Calculated properties

When MnP-type nickel monosilicide is calculated with r²SCAN-L, the formation energy is -0.4 eV per atom. As measured, NiSi (Pnma) has a formation enthalpy of -20.6 kcal/mol (298 K).
We ran HSE06 on ordered Mg0.8Zn0.2S (space group R3m) and found that its lattice constant a is 3.964 Å, its lattice constant c is 48.65 Å, its density is 2.430 g/cm³, its mean distance to the nearest neighbour is 2.416 Å, its shortest distance from S to its first shell of neighbours is 2.349 Å and its longest distance from S to its first shell of neighbours is 2.452 Å.
We ran r2SCAN on Hf3MnIr2 (space group Cmmm) and found that its states at Fermi level with spin-orbit coupling is 0.28 per eV per atom and its cohesive energy with spin-orbit coupling is 6.42 eV/atom.
When SiO2-P2O5-Li2O glass (molar ratio 83:10.5:6.4) is calculated with r²SCAN+rVV10 (remark: a learned potential made the glass), the density is 2.25 g/cm³.